First-principles data

* ordered In₀.₅Al₀.₅Sb in P-4m2, No. 115: r2SCAN mean static relative permittivity εs 13.7, average polar optical phonon energy ħω_po 26 meV, ⟨ħω_ph⟩ 20 meV
* Al₂BiSb in I-42d, No. 122: r2SCAN mean static relative permittivity εs 13.4, average polar optical phonon energy ħω_po 37 meV, ⟨ħω_ph⟩ 23 meV